| Formula | Symmetry | System | Method | Result |
|---|---|---|---|---|
| K2NiF4-type Sr2ZrO4 | - | free holes | r²SCAN+SOC | maximum PF/τ at 300 K 15 ×10¹⁰ W/(m K² s); maximum PF/τ at 600 K 32 ×10¹⁰ W/(m K² s); maximum PF/τ at 900 K 40 ×10¹⁰ W/(m K² s) |
| SbAsO4 | P21/m | free holes | HSE06+SOC | thermopower S with 1e+18 carriers/cm³ at 900 K 774 μV K⁻¹; thermopower S with 1e+19 carriers/cm³ at 900 K 575 μV K⁻¹; thermopower S with 1e+20 carriers/cm³ at 900 K 378 μV K⁻¹; thermopower S with 1e+21 carriers/cm³ at 900 K 186 μV K⁻¹ |